Compound	Space group	Theory	L* (CIELAB colour)	Redness (a*)	CIE 1976 b* coordinate	CIELAB chroma C*
Sr4CaSi3	I4/mcm, No. 140	DFT (r2SCAN)	74	-7	1	7
Ni4Pt5Zn	P4/mmm, No. 123	DFT (r2SCAN)	84	1	1	2
LaIrPd2Al4	R-3m, No. 166	DFT (r2SCAN)	76	-5	6	8
Y2Pd4GaSn3	P-4m2, No. 115	DFT (r2SCAN)	76	3	12	12
Sr3SbSe4	I4/mmm, No. 139	r²SCAN+rVV10	57	45	18	49
Sc2HfRh5B2	P4/mbm, No. 127	DFT (r2SCAN)	72	3	2	4
CsAuCl3	Pm-3m, No. 221	r²SCAN+rVV10	36	51	16	53
CaCu2GeSi	I4mm, No. 107	DFT (r2SCAN)	67	3	-5	6